Calculated properties

formula; space group; theory; result
orthorhombic Rb5OIBr2; Immm, #71; r²SCAN+rVV10; "electron DOS effective mass 0.38 m_e; conduction band effective density of states Nc at 300 K 5.9e+18 per cm³; spacing of the two lowest CBs 1.28 eV; hole effective mass 1.4 m_e; density-of-states mass md* for holes 6.5 m_e; Nv at 300 K 4.1e+20 per cm³"
monoclinic HgBrCl; P2_1/m, #11; r²SCAN+rVV10; "electron DOS effective mass 0.43 m_e; conduction band effective density of states Nc at 300 K 7.2e+18 per cm³; spacing of the two lowest CBs 0.52 eV; hole effective mass 1.9 m_e; density-of-states mass md* for holes 2.1 m_e; Nv at 300 K 7.6e+19 per cm³"
monoclinic PbNp2O8; C2/m, #12; r²SCAN; "electron DOS effective mass 20 m_e; conduction band effective density of states Nc at 300 K 2.3e+21 per cm³; spacing of the two lowest CBs 0.00 eV; hole effective mass 2.0 m_e; density-of-states mass md* for holes 1.8 m_e; Nv at 300 K 5.9e+19 per cm³"
K2Co2(SO4)3; P212121; r²SCAN+U; "electron DOS effective mass 18 m_e; conduction band effective density of states Nc at 300 K 2e+21 per cm³; separation between the lowest conduction band and the next one of the same spin 0.00 eV; hole effective mass 47 m_e; density-of-states mass md* for holes 14 m_e; Nv at 300 K 1.3e+21 per cm³"
CaCu2(P2O7)2; P-1; r²SCAN; "electron DOS effective mass 12 m_e; conduction band effective density of states Nc at 300 K 1.1e+21 per cm³; spacing of the two lowest CBs 0.00 eV; hole effective mass 8.8 m_e; density-of-states mass md* for holes 6.4 m_e; Nv at 300 K 4.1e+20 per cm³"
K2Pd(SeO4)2; P-1; r²SCAN; "electron DOS effective mass 8.8 m_e; conduction band effective density of states Nc at 300 K 6.5e+20 per cm³; spacing of the two lowest CBs 1.89 eV; hole effective mass 14 m_e; density-of-states mass md* for holes 19 m_e; Nv at 300 K 2.1e+21 per cm³"
orthorhombic carbon bisulfide; Cmce, #64; r²SCAN+rVV10; "electron DOS effective mass 2.6 m_e; conduction band effective density of states Nc at 300 K 1e+20 per cm³; spacing of the two lowest CBs 0.11 eV; hole effective mass 1.7 m_e; density-of-states mass md* for holes 4.1 m_e; Nv at 300 K 2e+20 per cm³"
orthorhombic nickel disulphide; Pnnm, #58; r²SCAN; "electron DOS effective mass 3.5 m_e; conduction band effective density of states Nc at 300 K 1.7e+20 per cm³; separation between the lowest conduction band and the next one of the same spin 0.23 eV; hole effective mass 0.57 m_e; density-of-states mass md* for holes 1.7 m_e; Nv at 300 K 5.5e+19 per cm³"
cubic Ba2TbRuO6; Fm-3m, #225; r²SCAN; "electron DOS effective mass 1.5 m_e; conduction band effective density of states Nc at 300 K 4.6e+19 per cm³; separation between the lowest conduction band and the next one of the same spin 0.51 eV; hole effective mass 2.7 m_e; density-of-states mass md* for holes 3.4 m_e; Nv at 300 K 1.6e+20 per cm³"
RaTi(PO4)2; C2/m; r²SCAN; "electron DOS effective mass 5.0 m_e; conduction band effective density of states Nc at 300 K 2.8e+20 per cm³; spacing of the two lowest CBs 0.17 eV; hole effective mass 2.7 m_e; density-of-states mass md* for holes 4.1 m_e; Nv at 300 K 2.1e+20 per cm³"
TlYMo2O8; P-3m1; r²SCAN; "electron DOS effective mass 4.7 m_e; conduction band effective density of states Nc at 300 K 2.6e+20 per cm³; spacing of the two lowest CBs 0.00 eV; hole effective mass 1.9 m_e; density-of-states mass md* for holes 2.2 m_e; Nv at 300 K 8.4e+19 per cm³"
monoclinic Na2PaNp2Se6; C2/m, #12; r²SCAN+rVV10; "electron DOS effective mass 2.4 m_e; conduction band effective density of states Nc at 300 K 9.6e+19 per cm³; separation between the lowest conduction band and the next one of the same spin 0.01 eV; density-of-states mass md* for holes 15 m_e; Nv at 300 K 1.5e+21 per cm³; energy separation to the next valence band of the same spin 0.70 eV"